First-principles data

compound; symmetry; system; theory; remark; total magnetic moment per atom [Bohr magnetons per atom]
Mo5SiB2; I4/mcm; -; DFT-PBE; -; 0.00
Rb2PdS2; Immm, #71; -; r2SCAN+rVV10; -; 0.00
MnV2O6; C2, #5; -; r2SCAN+U; -; 0.00
KMgAlP2; Cccm, #66; -; LAK; -; 0.00
Cs2S2O6; P6_3mc, #186; -; DFT-PBE; -; 0.00
Zr4MoSb; P-3m1, #164; -; DFT-r2SCAN; -; 0.38
Li2BaMn2As3; P-4m2, #115; -; DFT-r2SCAN; -; 1.12
NbSe2Cl2; C2/m, #12; -; vdW-DF-cx; -; 0.00
perovskite HgTiO3; R-3c, #167; -; DFT-r2SCAN; -; 0.00
Rb2TlH3S3; Cm, #8; -; DFT-HSE06; -; 0.00
Ni(311) surface; -; thickness t = 14.5 Å; DFT-PBE; -; 0.64
Sr2(CO3)(SeO3); Pm, #6; -; DFT-PBEsol; -; 0.00
Hf3IrGa5; P-62m; -; DFT-r2SCAN; -; 0.00
SrZn2SbAs; P3m1, #156; -; DFT-r2SCAN; -; 0.00
ScTe5; Fmm2, #42; -; r2SCAN+rVV10; -; 0.00
Sm2BeB2O7; P2_12_12_1, #19; -; DFT-HSE06; 4f moments left out; 0.00
Be5Ga4B6S20; I-4; -; HSEsol; -; 0.00
Cs2GeTeS2; C2/m, #12; -; r2SCAN+rVV10; -; 0.00
ScZr2OsCu2; P4/mmm, #123; -; DFT-r2SCAN; -; 0.00
CeCoSi2; Cmcm; -; DFT-PBE; -; 0.00
Ca2AsCl; R-3m, #166; -; r2SCAN+rVV10; -; 0.00
MgIrSn; F-43m, #216; -; DFT-r2SCAN; -; 0.00
Ga2SiO5; P-1; -; PBE0; -; 0.00
BeF2; I-4m2; -; DFT-r2SCAN; -; 0.00